CuAuSe4 [P2_1/m]; r2SCAN + SOC (remark: The undoped crystal's own electrons and holes change the coefficient by 10 μV/K or more up to 10¹⁹ per cm³ at 300 K, up to 10²⁰ at 600 K and up to 10²⁰ at 900 K, and the second set's often at heavier doping and lower temperature too. Those values, of which some even have their sign reversed, hang on the gap, and on giving electrons and holes the same relaxation time. r2SCAN usually makes a gap too narrow. HSE06 gives these bands a gap of 0.52 eV); intrinsic Seebeck coefficient along the least conductive principal axis at 600 K 4 μV K⁻¹; intrinsic Seebeck coefficient along the least conductive principal axis at 900 K 29 μV K⁻¹
KNaAl2Si2 [P4mm]; MACE-MPA-0 (machine-learned potential); elastic modulus C44 15.36 GPa; Poisson's ratio (Hill) 0.276; polycrystalline P-wave velocity 5.306 km s⁻¹; polycrystalline transverse sound velocity 2.952 km s⁻¹; Debye temperature from elastic wave velocities 344.6 K
CuP10 [P-1], sulfur on the phosphorus site (S_P), site 2i at 0.25 0.91 0.55, in the growth that favours it most; r2SCAN+rVV10 with HSE06 band edges; formation energy (EF = Eg/2) 0.84 eV
Pd9Cu2Sb [P4/mmm]; DFT (r2SCAN); L* 84; redness (a*) 1; CIELAB yellow-blue coordinate b* 3; chroma (C*ab) 3